First-principles data

[r2SCAN] a-Si₅₆W₄₄ (remark: a learned potential made the glass; this method failed its lab check): thermal conductivity at room temperature = 3.28 W/m-K, electronic part of the thermal conductivity (κ_el) at room temperature = 2.82 W/m-K, lattice thermal conductivity at room temperature = 0.46 W/m-K